DFT-r2SCAN gives a neutral Zn vacancy in YMgZn [P-62m] (site 1a at 0 0 0, Zn-rich) an E_form of 1.23 eV.